Computed values

Compound & Space group & System & Functional & A({001})/A_total from the Wulff construction [%] \\
\hline
Li2RhIr & P-3m1 & face: (0 0 1) & r²SCAN & 21 \\